DFT results

Nb5Si3(111) surface [I4/mcm, tetragonal] by DFT-r2SCAN → γ_surf 2.69 J m-2
KLi2Sb [R-3m, rhombohedral] by DFT-PBEsol → C13 2.27 GPa, C33 21.55 GPa, C44 7.19 GPa, Poisson's ratio from the Hill-averaged bulk and shear moduli 0.179, polycrystalline P-wave velocity 3.701 km/s, v_t (polycrystal) 2.314 km/s
ScHf5Zr2 [Fmm2] by DFT-r2SCAN → magnitude of C_Q(Zr) 23.4 MHz, maximum zirconium nuclear quadrupole resonance (NQR) frequency 7.03 MHz
Tb4GaSbS9 [Aea2, orthorhombic] by DFT-r2SCAN → Sb 5p orbital occupancy per atom 2.4, S 3p orbital occupancy per atom 4.7, occupied S 3p band centre relative to the VBM -2.01 eV
Ca2NiRh3Si4 [P-4m2, tetragonal] by DFT-r2SCAN → g(E_F) 0.59 per eV per atom
Rb2MgH4 [Pnma, orthorhombic] by DFT-HSE06 → calculated electronic band gap 4.97 eV
LaPbSbO6 [P312, trigonal], at 15 GPa by evGW0@PBEsol → calculated electronic band gap 4.23 eV
Cs2TcBr2Cl4 [C2/m] by r2SCAN+rVV10 shifted to the HSE06 gap → direct optical absorption onset E_onset at 1 μm⁻¹ 3.17 eV, calculated absorption onset relative to the band gap 0.04 eV, direct optical absorption onset E_onset at 10 μm⁻¹ 3.23 eV, direct-transition absorption coefficient α(589 nm) 0.00 per μm, limiting efficiency of a 0.5-micrometre-thick solar cell based on the direct absorption spectrum 2.9 %
NaSr2UF8 [I4/mmm] by r2SCAN+U → principal EFG component V_zz at the Na site 0.092 ×10²¹ V/m², asymmetry parameter of the electric field gradient at Na 0.00, magnitude of C_Q(Na) 0.231 MHz, maximum sodium nuclear quadrupole resonance (NQR) frequency 0.115 MHz, principal EFG component V_zz at the Sr site -0.65 ×10²¹ V/m², asymmetry parameter of the electric field gradient at Sr 0.00
Ba4AlSb4 [P42/nmc] by r2SCAN+rVV10 → principal EFG component V_zz at the Ba site -3.59 ×10²¹ V/m², asymmetry parameter of the electric field gradient at Ba 0.75, magnitude of C_Q(Ba) 20.5 MHz, maximum barium nuclear quadrupole resonance (NQR) frequency 11.2 MHz, principal EFG component V_zz at the Al site 0.29 ×10²¹ V/m², asymmetry parameter of the electric field gradient at Al 0.00
CsRbIn2Cl8 [I-4] by r2SCAN+rVV10 → magnitude of C_Q(Rb) 0.328 MHz, maximum rubidium nuclear quadrupole resonance (NQR) frequency 0.164 MHz
Hf2Te3 [R-3, rhombohedral], Te vacancy diffusion, path: the easiest that leads in all three directions by r2SCAN+rVV10 on a learned potential's paths → 3D migration barrier 2.41 eV
LiAcPuO6 [P312, trigonal] by DFT-HSE06 → calculated electronic band gap 2.13 eV
Ni3Bi2S2 [C2/m], (110) surface, ending in S over NiBi2 and 2 Ni by DFT-r2SCAN → electron work function 4.36 eV
2H delafossite CuAlO2(10-10) surface by DFT-r2SCAN → H2O adsorption energy (ΔE_ads) at a cationic metal or metalloid center -0.85 eV, NH3 adsorption energy (ΔE_ads) at a cationic metal or metalloid center -1.05 eV, E_ads(H2O) − E_ads(NH3) on a metal or metalloid ion 0.19 eV
YThAl6 [P-6m2, hexagonal] by DFT-r2SCAN → real part ε_1 of the complex permittivity for 633 nm light -3.6, imaginary permittivity ε″ at 633 nm 39